DFT results

IrPd2NiGe2 (P21/m)
functional: PBE
unit cell volume (Z = 2): 179.3 Å³
volume per atom: 14.94 Å³

CoMnS2 (P-4m2)
functional: r2SCAN+rVV10
unit cell volume (Z = 1): 75.52 Å³

CoMn3MoN5 (Pnma)
functional: r2SCAN
volume of the conventional unit cell (40 atoms): 369.2 Å³

Mo2Al (Fm-3m)
functional: PBE
volume of the unit cell: 212.9 Å³
number of atoms in the cell: 12